Simulation summary

rhombohedral Ba2Mg(BO3)2 (R-3m, no. 166) by GGA-PBE -> cell volume V (hexagonal axes, Z = 3) 423.7 Å³
hexagonal ZnWN2 (P63/mmc, no. 194) by SevenNet-l3i5 (machine-learned potential) -> cell volume V 80.85 Å³, number of atoms in the cell 8
monoclinic cupric fluoride (P21/c, no. 14) by GGA-PBE (remark: not the ground state) -> cell volume V (6 atoms) 72.18 Å³
rhombohedral UTeO6 (R-3, no. 148) by r²SCAN -> cell volume V (hexagonal axes, 24 atoms) 348.7 Å³
monoclinic Cs2Ce4Cu4S9 (C2/m, no. 12) by r²SCAN -> cell volume V 942.0 Å³, number of formula units Z 2
tetragonal Li2ScBS4 (I-4, no. 82) by PET-OMAD-S (machine-learned potential) -> cell volume V 297.3 Å³, number of atoms in the cell 16, volume per atom 18.58 Å³
RbMo2SbO8 (C2/c) by r2SCAN+rVV10 -> cell volume V (48 atoms) 781.9 Å³, volume per atom 16.29 Å³
triclinic YCo4Sn2GeSb9 (P1, no. 1) by r2SCAN+rVV10 -> cell volume V 365.2 Å³, number of formula units Z 1
orthorhombic Sr3Nb2O7 (Cmcm, no. 63) by r²SCAN -> cell volume V 671.0 Å³, number of atoms in the cell 48
tetragonal zirconium trialuminide by GGA-PBEsol -> cell volume V (Z = 4) 273.1 Å³
MgCdZnSe3 (P63mc) by r²SCAN -> cell volume V 311.2 Å³, number of formula units Z 2, volume per atom 25.93 Å³
monoclinic magnesium diselenite (MgSe2O5) (C2/c, no. 15) by PET-OMat-S+D3(BJ) (machine-learned potential) -> cell volume V 430.3 Å³, number of formula units Z 4, volume per atom 13.45 Å³
orthorhombic bismuth(III) sulfide by HSE06+D3 -> cell volume V 472.4 Å³, number of atoms in the cell 20, volume per atom 23.62 Å³
cubic MgAu2Zn (Fm-3m, no. 225) by GGA-PBE -> cell volume V 272.0 Å³, number of formula units Z 4
La2O3 (R-3c) by PET-OMAD-S (machine-learned potential) -> cell volume V (hexagonal axes) 539.5 Å³, number of formula units Z 6
monoclinic RbCo(SO4)2 (C2/m, no. 12) by r2SCAN+U -> cell volume V (Z = 2) 341.0 Å³
rocksalt niobium monocarbide (Fm-3m, no. 225) by MEAM (force field) -> cell volume V (8 atoms) 94.82 Å³, volume per atom 11.85 Å³
Ni2CuSb (P4/mmm) by PET-OMat-S (machine-learned potential) -> cell volume V (Z = 1) 53.63 Å³
rhombohedral CsGeCl3 (R3m) by PBE+D3 -> cell volume V (hexagonal axes) 468.0 Å³, number of formula units Z 3
rhombohedral Si5C3Ge2 (R3m, no. 160) by PET-OMAD-S (machine-learned potential) -> cell volume V (hexagonal axes) 414.1 Å³, number of formula units Z 3
tetragonal Fe7Au9 (I4/mmm, no. 139) by r²SCAN (remark: not the ground state) -> cell volume V 500.6 Å³, number of atoms in the cell 32
YLu3O8 (Cm) by GGA-PBEsol -> cell volume V 291.0 Å³, number of atoms in the cell 24
monoclinic CaLaPt4 (C2/m, no. 12) by SevenNet-0 (machine-learned potential) (remark: doubtful: it relaxed to a cell whose proportions differ from the given one's by over 8%) -> cell volume V (12 atoms) 270.6 Å³
CsScO2 (P63/mmc) by r²SCAN -> cell volume V 130.1 Å³, number of atoms in the cell 8
tetragonal Zn5TeSe4 (I-4, no. 82) by LDA -> cell volume V 451.2 Å³, number of atoms in the cell 20, volume per atom 22.56 Å³
orthorhombic ScVCrB6 (Pmma, no. 51) by GGA-PBE -> cell volume V (Z = 2) 154.3 Å³
SrCaScVO6 (I-4) by CHGNet 0.3.0 (machine-learned potential) -> cell volume V (20 atoms) 244.3 Å³, volume per atom 12.22 Å³
BaAu5Zn (I-4m2) by MACE-MPA-0 (machine-learned potential) -> cell volume V 295.7 Å³, number of formula units Z 2, volume per atom 21.12 Å³
Pb4HfZrSn2O12 (Amm2) by PET-OMAD-S (machine-learned potential) -> cell volume V 558.6 Å³, number of formula units Z 2
monoclinic Al8C2S7O (Cm, no. 8) by MS-PBEl -> cell volume V 685.4 Å³, number of formula units Z 2
monoclinic ZnSnO2 (P21/m, no. 11) by r2SCAN+D3(BJ) -> cell volume V 117.9 Å³, number of formula units Z 2
trigonal InGaAl2O6 (P-3m1, no. 164) by SCAN -> cell volume V 101.4 Å³, number of formula units Z 1